Task: estimate the PBE0 result for rock-salt calcium sulfide [#225] (+1.5% (001) biaxial strain, out-of-plane dimension fixed).
Answer: computed smallest direct gap 5.246 eV
As measured, unstrained CaS (Fm-3m) has a smallest direct gap of 5.3 eV.

Task: estimate the HSE06@PBE result for orthorhombic BAl2As3 [#44].
Answer: computed smallest direct gap 1.738 eV

Q: What does DFT (LDA) give for hexagonal potassium antimonide?
A: The computed smallest direct gap is 0.518 eV.
When it is measured, the band gap is 1.1 eV (α).

Task: estimate the GW (G₀W₀@PBE) result for zinc-blende beryllium sulfide [#216].
Answer: computed smallest direct gap 7.242 eV

Q: What does HSE03 give for cadmium thiogallate (CdGa2S4) (at 1.5 gigapascals)?
A: The computed smallest direct gap is 3.251 eV.
When CdGa2S4 (thiogallate, I-4) at ambient pressure is measured, the smallest direct gap is 3.25 eV (300 K, forbidden transition, optical).

Task: estimate the DFT-PBE result for tetragonal ScInN2 (scandium indium nitride) [#115].
Answer: computed smallest direct gap 1.824 eV

Task: estimate the GW (G₀W₀@PBE) result for cubic strontium selenide [#225] (lattice fixed to that of SrS).
Answer: computed smallest direct gap 3.792 eV
In the lab, unstrained SrSe (NaCl type, Fm-3m) shows a smallest direct gap of 4.47 eV (single crystal, 2 K, direct gap at X point).

Q: What does WC give for trigonal Sc2AlN3 (scandium aluminum nitride) [#164]?
A: The computed smallest direct gap is 1.772 eV.